Q: What does DFT (r2SCAN) give for NbNi4Ru (F-43m)?
A: The bare plasma frequency ωpl is 3.57 eV, the vF,rms is 2.29 ×10⁵ m/s, the ρ0 × λ is 9.97 ×10⁻¹⁶ Ω m² and the transport spin polarization is 20 %.